Calculated properties

Task: estimate the DFT (PBEsol) result for Sc<sub>5</sub>C<sub>3</sub>N (P6<sub>3</sub>mc).
Answer: volume of the unit cell 273.7 Å³, number of formula units Z 2 and volume per atom 15.20 Å³